Task: estimate the DFT-HSE06 result for Cd2SnO4 (Pbam) (+1.2% biaxial strain in the (100) plane).
Answer: longest distance from Cd to its first shell of neighbours 2.508 Å and strain normal to the (100) plane -0.979 %